Na3Ba2US6 (C2/m) by r²SCAN+rVV10 -> energy above hull (E_hull) 34 meV atom⁻¹, cohesive energy 4.54 eV atom⁻¹, crystallographic density Dx 4.05 g cm⁻³, ΔEf with SOC -1.853 eV atom⁻¹
HgMnTc2O8 (P-3m1) by r²SCAN+U+rVV10 -> energy above hull (E_hull) 55 meV atom⁻¹, crystallographic density Dx 4.38 g cm⁻³, ΔEf with SOC -1.481 eV atom⁻¹
La2Ti2O7 (Cmc21) by DFT (r2SCAN) -> energy above hull (E_hull) 7 meV atom⁻¹, cohesive energy 7.01 eV atom⁻¹, crystallographic density Dx 5.78 g cm⁻³; vs expt.: La2Ti2O7 (monoclinic layered perovskite, P21): density = 5.78 g/cm³ (theoretical density from unit cell)
Na₃TcO₅ (#152) by DFT (r2SCAN) -> energy above hull (E_hull) 0.0 meV atom⁻¹, cohesive energy 4.40 eV atom⁻¹, crystallographic density Dx 3.50 g cm⁻³
BaAgSbSe₃ (#15) by r²SCAN+rVV10 -> energy above hull (E_hull) 6 meV atom⁻¹, cohesive energy 3.70 eV atom⁻¹, crystallographic density Dx 5.72 g cm⁻³, ΔEf with SOC -0.978 eV atom⁻¹
Rb₂MoOCl₅ (#107) by r²SCAN+U+rVV10 -> energy above hull (E_hull) 0.0 meV atom⁻¹, crystallographic density Dx 3.25 g cm⁻³
Y₃Ti₃O₈Se₂ (#11) by r²SCAN+U -> energy above hull (E_hull) 0.0 meV atom⁻¹, crystallographic density Dx 5.02 g cm⁻³
BaAl2Sb2O7 (R32) by DFT (r2SCAN) -> energy above hull (E_hull) 2 meV atom⁻¹, cohesive energy 5.40 eV atom⁻¹, crystallographic density Dx 4.39 g cm⁻³, ΔEf with SOC -2.542 eV atom⁻¹